Calculated properties

When NaCrO2 [P63/mmc] is calculated with r2SCAN+U (remark: without scattering by spins), the κ_L along a at 300 K (BTE, r2SCAN+U) is 33.07 W/(m·K), the κ_lat,b (300 K, BTE, r²SCAN+U) is 33.07 W/(m·K), the lattice thermal conductivity along the c axis at 300 K (BTE, r2SCAN+U) is 11.48 W/(m·K), the largest eigenvalue of κ_lat (r2SCAN+U, phonon BTE, T = 300 K) is 33.07 W/(m·K) and the r2SCAN+U BTE mean phonon thermal conductivity at 300 K neglecting phonon-isotope scattering is 26.16 W/(m·K).
When ZnNiPt2O6 [Cmmm, No. 65] is calculated with r2SCAN+U, the κ_L along a at 300 K (BTE, r2SCAN+U) is 24.03 W/(m·K), the κ_lat,b (300 K, BTE, r²SCAN+U) is 18.79 W/(m·K), the lattice thermal conductivity along the c axis at 300 K (BTE, r2SCAN+U) is 35.40 W/(m·K), the largest eigenvalue of κ_lat (r2SCAN+U, phonon BTE, T = 300 K) is 35.40 W/(m·K), the r2SCAN+U BTE phonon MFP at 50% thermal conductivity accumulation at 300 K is 116.9 nm and the r2SCAN+U BTE mean phonon thermal conductivity at 300 K neglecting phonon-isotope scattering is 26.58 W/(m·K).
We ran r2SCAN+U on Cu3ZnV4O14 [P1, No. 1] (remark: without scattering by spins) and found that its κ_L along a at 300 K (BTE, r2SCAN+U) is 1.43 W/(m·K), its κ_lat,b (300 K, BTE, r²SCAN+U) is 1.50 W/(m·K), its lattice thermal conductivity along the c axis at 300 K (BTE, r2SCAN+U) is 1.71 W/(m·K), its largest eigenvalue of κ_lat (r2SCAN+U, phonon BTE, T = 300 K) is 1.79 W/(m·K) and its r2SCAN+U BTE mean phonon thermal conductivity at 300 K neglecting phonon-isotope scattering is 1.48 W/(m·K).